With r²SCAN + SOC, we obtain for Mn2Se3 (space group C2/m) a MCA constant of 0.18 MJ/m³, an E_MCA of 0.062 meV per magnetic atom, a magnetocrystalline anisotropy field μ₀H_A of 0.54 T, a magnetic hardness parameter of 0.56, a theoretical (BH)_max of 148 kJ/m³ and a spin magnetization of 0.86 T.

With DFT (r2SCAN), we obtain for AlLaRh (space group #189) a calculated bandgap of 0.0 eV.

Calculations on Pd2RhSn (space group I-4m2) with DFT (r2SCAN) yield a volume-normalised absorption cross-section of a small spherical particle in water over 400–700 nm of 19 μm²/μm³ and a volume-normalised absorption cross-section of a small spherical particle in water over 700–1350 nm of 5.7 μm²/μm³.

With DFT (r2SCAN), we obtain for O3SrZr (space group #99) an energy above the hull (EAH) of 49 meV per atom, a crystal binding energy relative to isolated atoms of 6.75 eV/atom and a ρ_calc of 5.26 g/cm3. Experiment gives O3SrZr (Pnma) a density of 5.45 g/cm³.

With DFT (r2SCAN), we obtain for AlGa2InO6 (space group #15) a formation enthalpy of -2.3 eV/atom.

Calculations on Cu3Pt2 (space group #166) with DFT (r2SCAN) yield a bare Drude plasma energy of 7.02 eV, a lowest principal unscreened plasma frequency of 5.32 eV, a plasmonic figure of merit −ε′/ε″ at 633 nm of 0.97, a percentage of solar radiation absorbed by an opaque slab of 27 %, a daylight transmission at 10 nm thickness of 28 % and a spectral width of the hyperbolic regime of 0.00 eV.

With r²SCAN+rVV10, we obtain for TlRhCl6 (space group C2) an average Bader volume of Tl of 18.3 Å^3, an average Bader volume of Rh of 12.9 Å^3 and an average Bader volume of Cl of 28.0 Å^3.

With DFT (r2SCAN), we obtain for DyPS4 (space group #142) (evaluated at temperature T = 300 K) a frequency below which phonons contribute 50% of κ_L in 100 nm grains of 37 cm⁻¹ and a frequency below which phonons contribute 90% of κ_L in 100 nm grains of 93 cm⁻¹.